Computed values

With r²SCAN, we obtain for CsThMo2O8Cl [P21/c] a molybdenum 4d occupation number per atom of 3.4, a DOS-weighted average of E − E_VBM over occupied Mo 4d states of -3.67 eV, an oxygen 2p occupation number per atom of 4.7, a DOS-weighted average of E − E_VBM over occupied O 2p states of -1.97 eV, a chlorine 3p occupation number per atom of 5.6 and a DOS-weighted average of E − E_VBM over occupied Cl 3p states of -0.38 eV.